Calculated properties

At the hybrid DFT (HSE06) level, the (100) surface of CdZnSe₂ (cadmium zinc selenide) (space group #62) (top layer CdSe, then Zn, from the bulk band edges) shows an E_vac − E_CBM of 4.80 eV.
According to DFT (r2SCAN), the (001) surface of Zr2Pd2GaBi (space group I-42d) (ending in Zr over GaBi, from the bulk band edges) has an E_vac − E_CBM of 3.60 eV.
According to r2SCAN+U, the (110) surface of nickel(II) metavanadate (NiV₂O₆) (space group #15) (top layer O (out of VO₂), then VO (out of VO₂) and O, from the bulk band edges) has an E_vac − E_CBM of 5.94 eV.
According to r2SCAN+U, the (101) surface of olivine manganese(III) orthophosphate (top layer 2 O, then O, from the bulk band edges) has an E_vac − E_CBM of 6.57 eV.
At the r2SCAN+rVV10 level, the (101) surface of CsBrF (space group #139) (top layer Cs, then F, from the bulk band edges) shows an E_vac − E_CBM of 2.75 eV.
According to r2SCAN+rVV10, the (100) surface of CuAu-I InAlAs₂ (top layer InAs, then AlAs, from the bulk band edges) has an E_vac − E_CBM of 3.99 eV.
According to hybrid DFT (HSE06), the (011̄) surface of BiTe₂Br₄ (space group #2) (top layer 2 Br, then TeBr₂, from the bulk band edges) has an E_vac − E_CBM of 5.67 eV.
At the DFT (r2SCAN) level, the (110) surface of BeZnSe2 (space group Pmn21) (10.2 Å film) shows an E_vac − E_CBM of 3.56 eV.
At the hybrid DFT (HSE06) level, the (100) surface of Ag₃FeF₈ (silver iron fluoride) (space group #1) (top layer Ag, then 4 F, from the bulk band edges) shows an E_vac − E_CBM of 7.08 eV.
At the r2SCAN+rVV10 level, the (102) surface of BaCdSbF (space group #129) (top layer CdF, then Sb, from the bulk band edges) shows an E_vac − E_CBM of 3.08 eV.
According to hybrid DFT (HSE06), the (001) surface of Ga₇AlO₁₂ (gallium aluminum oxide) (space group #2) (top layer O, then 2 Ga, O and O, from the bulk band edges) has an E_vac − E_CBM of 3.86 eV.
According to hybrid DFT (HSE06), the (100) surface of In₄GeS₄ (space group #205) (top layer In, then In and 2 S, from the bulk band edges) has an E_vac − E_CBM of 4.09 eV.
According to DFT (r2SCAN), a film, in (112̄0) orientation, of RbMgCrBr₆ (rubidium magnesium chromium bromide) (thickness t ≈ 10 Å) has an E_vac − E_CBM of 5.46 eV.
According to TM, a two-dimensional structure of PdTeI₂ (space group #11) (1 ML) has an E_vac − E_CBM of 5.29 eV.
According to DFT (r2SCAN), the (110) surface of La15GdO24 (space group C2) (ending in LaO2 over La3O4, from the bulk band edges) has an E_vac − E_CBM of 0.43 eV.
According to hybrid DFT (HSE06), the (100) surface of BaMgBiF (barium magnesium bismuth fluoride) (space group #129) (top layer BaMgBiF, then BaMgBiF, from the bulk band edges) has an E_vac − E_CBM of 2.20 eV.